Computed values

1. zinc blende TiC (No. 216): LDA unit cell volume (8 atoms) 99.93 Å³, volume per atom 12.49 Å³